Calculated properties

1. Al2 H2 O6 Si1 (#62): revPBE unit-cell volume (Z = 4) 377.1 Å³
2. In2 N4 Sc1 Y1 (#160): PET-OMat-S (machine-learned potential) unit-cell volume (hexagonal axes, 24 atoms) 313.8 Å³
3. spinel ZnGa₂O₄: r²SCAN unit-cell volume 581.8 Å³, number of atoms in the cell 56, volume per atom 10.39 Å³
4. Ag1 Cu1 Se3 Zr1 (#63): r²SCAN unit-cell volume 501.6 Å³, number of formula units Z 4